Calculated properties

At the r2SCAN meta-GGA level, BaLaCuRuO6 (P1) shows a shear modulus of 57.5 GPa, a Young's modulus of 153 GPa, a Poisson ratio of 0.33, a density of 7.02 g/cm³, a hydrostatic bulk modulus of 144 GPa and a universal anisotropy index of 0.29.